According to r2SCAN+rVV10, hexagonal CsGdTeSe (space group P6_3mc) has a modulus of the Gd atomic spin moment with SO coupling of 6.98 μB.
At the r²SCAN level, monoclinic Ra2Cu2NpS5 (space group C2/m) shows a modulus of the Np atomic spin moment with SO coupling of 2.84 μB.